According to MACE-MPA-0 (machine-learned potential), 15R-SiC has a unit cell volume (hexagonal axes) of 317.1 Å³ and a number of atoms in the cell of 30.
According to PBEsol, tetragonal Ba1 La4 Mg1 (P4/mmm) has a conventional cell volume of 212.7 Å³ and a number of formula units Z of 1.
At the PBEsol level, trigonal Al1 Ga2 In3 N6 (P31m) shows a volume of the unit cell of 158.6 Å³ and a number of atoms in the cell of 12.
According to PBEsol, trigonal Al3 As1 P1 Sb1 (P3m1) has a unit cell volume of 287.7 Å³ and a number of formula units Z of 2.